Computed values

perturbation theory for phonon-assisted absorption (PBEsol, moved to HSE06's band edges) predicts that zinc-blende GeSi has a coefficient of phonon-mediated optical absorption at 10 K for a photon energy 0.2 eV above the energy gap of 22.2 per cm and a phonon-assisted optical absorption coefficient just above the band gap of 57.2 per cm.